1. RbLaCdS₃ [Cmcm, orthorhombic]: r2SCAN+rVV10 absolute value of the nuclear quadrupole coupling constant of lanthanum 32.9 MHz, highest zero-field quadrupole resonance frequency of the La nuclei 6.30 MHz, electric field gradient Vzz at Cd -9.03 ×10²¹ V/m², asymmetry parameter η of the Cd EFG tensor 0.07
2. Ti3SnO8 [Cmmm], (100) surface: r2SCAN+rVV10 (remark: edges about 0.5 eV deeper on a face of like energy) semilocal ionisation potential IP = E_vac − EV 7.30 eV, surface semi-local DFT electron affinity (EA) 5.11 eV